First-principles data

Crystal  Space group  Theory  Result
Ta2NbMo3  P4/mmm  PET-OMat-S (machine-learned potential)  unit cell volume (Z = 1) 101.2 Å³; volume per atom 16.87 Å³
La3Ti2N6  I4/mmm  r²SCAN  unit cell volume 320.1 Å³; number of formula units Z 2; volume per atom 14.55 Å³
Zr3Ti2Bi3  P63/mcm  r²SCAN  unit cell volume 354.9 Å³; number of atoms in the cell 16
Mn3GaN  Pm-3m  GGA-PBEsol  unit-cell volume 51.73 Å³; number of formula units Z 1
In2F3  C2/m  PET-MAD-S 1.6 (machine-learned potential)  unit-cell volume (Z = 4) 359.4 Å³
Ga2SiTe5  Cmc21  r2SCAN+rVV10  unit-cell volume (Z = 4) 1008 Å³
Y2Ni3CuSi4  P-4m2  r²SCAN  volume of the unit cell (10 atoms) 148.5 Å³; volume per atom 14.85 Å³
Y3HfO  Pm-3m  GGA-PBEsol  cell volume 107.9 Å³; number of formula units Z 1
Be2HgZn3O6  P3m1  LDA  unit-cell volume (12 atoms) 124.9 Å³; volume per atom 10.41 Å³
Mg2SiO4  Fd-3m  vdW-DF-C09  unit cell volume 534.4 Å³; number of formula units Z 8
SrMg2Ti2O7  Cm  HSE  unit cell volume 265.3 Å³; number of formula units Z 2
YBeI  P-3m1  GGA-PBE  cell volume 171.1 Å³; number of formula units Z 2